Fe78Mo9B13 metallic glass (at.%) by r2SCAN meta-GGA (remark: a learned potential made the glass; this method failed its lab check) -> lattice thermal conductivity at 300 K 0.86 W m⁻¹ K⁻¹